DFT results

[r2SCAN] Nb7O9Sr [P4/mmm, #123]: worst-axis resistivity scaling figure of merit ρ0 × λ = 69.6 ×10⁻¹⁶ Ω m²
[r2SCAN] La3Pd2Zn2Si4 [Immm]: worst-axis resistivity scaling figure of merit ρ0 × λ = 49.7 ×10⁻¹⁶ Ω m²